First-principles data

Be2SiS4 (I-4) | MPB, on r2SCAN+rVV10 with the gap of HSE06 | min. wavelength for anomalous dispersion (negative β_2) in a waveguide: 580 nm